Computed values

r²SCAN+rVV10 run on MnNa2S4Sn (space group C2, No. 5) finished: magnetic moment = 0.00 μB per formula unit
SOGGA run on As3Fe2Ti4 (space group Amm2, No. 38) (remark: other calculations of this phase find no net moment) finished: magnetic moment = 2.71 μB/formula unit
r²SCAN run on NO7SbTe (space group C2, No. 5) finished: magnetic moment per formula unit = 0.00 μB
r²SCAN+rVV10 run on F7Re (space group P-1, No. 2) finished: total spin moment = 0.00 μB per formula unit